Computed values

| Crystal | Space group | Theory | Result |
|---|---|---|---|
| YScAl2N4 | P4/mmm | r²SCAN | unit cell volume 88.65 Å³; number of atoms in the cell 8; volume per atom 11.08 Å³ |
| AgZn2InSe4 | Pm | r²SCAN | unit cell volume 202.2 Å³; number of formula units Z 1 |
| carbon diselenide (CSe2) | P4_2/mnm | vdW-DF | unit cell volume (6 atoms) 214.5 Å³ |
| La7YHf6 | Amm2 | GGA-PBEsol | unit cell volume (28 atoms) 774.1 Å³ |